DFT results

MgCl2 in Pa-3
functional: vdW-DF-cx
volume of the unit cell (Z = 4): 242.3 Å³
volume per atom: 20.19 Å³